[r2SCAN] Cu2SiS3 (space group Cmc21): mean αL (1000 K) = 12.7 ppm/K, mean αL (1300 K) = 12.8 ppm/K